Computed values

Calculations on Nb$_{7}$B$_{6}$S (P$\bar{1}$, triclinic) (two solute atoms near each other) with CHGNet 0.3.0 (machine-learned potential) yield a pair association energy (negative favors association) of -0.301 eV.

Calculations on Ta$_{9}$As$_{2}$Te$_{16}$ (P1, triclinic) (two solute atoms near each other) with HSE06+D3(BJ) (remark: doubtful: it includes the strain energy of another functional's geometry) yield a pair association energy (negative favors association) of -0.145 eV.